DFT results

With r2SCAN+rVV10, we obtain for indium monoselenide (Pnnm) an E_form of -0.6 eV atom⁻¹. Measurements on InSe (phase not stated) find a formation enthalpy of -118 kJ/mol, or -0.6115 eV/atom (298.15 K). Calculations on a neutral As vacancy (site 1 of 2) in Al5GaN4As2 (P3m1) (calculated in a cell of 36 atoms) with PBE (remark: doubtful: the average over energy may be far from the value at the Fermi level itself, and can even change the other way) yield a density of electronic states g(E) within roughly 0.4 eV on either side of the Fermi level of 0.117 states/eV per atom. With PBE, we obtain for Mn2O3Br (R-3m) a ρ_calc of 4.85 g cm⁻³, an energy relative to the most stable decomposition products of 104 meV atom⁻¹, a cohesive energy of 4.44 eV atom⁻¹ and an electronic DOS g(EF) of 0.27 per eV per atom. With a learned potential, quasi-harmonic to first order, on a structure that the potential relaxed and DFT didn't, we obtain for CrCo2LiO4 (Cmmm) an average linear thermal expansion coefficient at room temperature (machine-learning potential) of 11.1 ×10⁻⁶ K⁻¹, a mean linear thermal expansion coefficient from 300 to 1000 K predicted by a machine-learning potential of 12.9 ×10⁻⁶ K⁻¹, an average Grüneisen parameter at room temperature from a machine-learning potential of 1.54, an αV KT (300 K, ML potential) of 5.44 MPa/K, a MLIP-predicted coefficient of thermal expansion αa at room temperature of 9.8 ×10⁻⁶ K⁻¹ and a coefficient of thermal expansion in the b direction at room temperature calculated with a machine learning interatomic potential of 13.5 ×10⁻⁶ K⁻¹. With r2SCAN+rVV10, we obtain for NaZnMoO4(OH) (Pnma) a calculated direct gap Eg^dir of 3.53 eV. Calculations on half-Heusler lithium zinc arsenide (F-43m) with LDA yield a volume per atom of 16 Å³ per atom. Calculations on Mo2TaTi (Fm-3m) with PBE yield a density of electronic states g(E) within roughly 0.2 eV on either side of the Fermi level of 1.204 states/eV per atom and a Fermi velocity averaged over the Fermi surface of 4.868 10⁵ m/s. With r2SCAN, we obtain for ordered Mg0.5Zn0.5S (I-42d) a volume per atom of 21 Å³ per atom. Calculations on Hg3SnF6 (P21/c) with r2SCAN with independent particles and HSE06's gap, where absorption reaches 1 per μm (remark: by direct transitions alone, 0.10 eV above the indirect gap) yield an absorption onset (α = 1 μm⁻¹) of 3.51 eV. Calculations on Lu2BaF8 (C2/m) with HSE06 yield a calculated direct gap Eg^dir of 9.60 eV. Calculations on lutetium chromite (R-3) with r2SCAN+U yield a largest atom-resolved magnetic moment of 2.48 μB, a μ0M of 0.00 T and an energy change from FM to the most stable non-FM ordering of -1 meV per magnetic atom. When LuCrO3 (orthorhombic perovskite, Pnma) is measured, the ordered moment is 2.5 μB (for Cr, neutron diffraction). Calculations on double perovskite RhZnLa2O6 with PBE yield a net magnetic moment μ of 0.1 μB/atom. Calculations on Ti2Ni3S2 (R-3m) with r2SCAN yield a softest optical mode frequency at q = 0 (negative if unstable) of -98.20 cm-1. With HSE06, we obtain for PbBaSi2O6 (Fm-3m) an ε_inf of 4.69, a lowest optical phonon frequency at Γ of -125 cm-1 and a highest zone-centre phonon wavenumber with the longitudinal-optical (LO) correction of 737 cm-1. Calculations on Tc2MnBaO6 (P42mc) with r2SCAN+U yield an energy change from FM to the most stable non-FM ordering of -188 meV per magnetic atom. With PBEsol, we obtain for rock-salt CaSe (Fm-3m) (+1% biaxial strain in the (001) plane) a calculated minimum direct energy gap of 2.841 eV. When unstrained CaSe (NaCl structure, Fm-3m) is measured, the smallest direct gap is 4.9 eV (2 K, at X).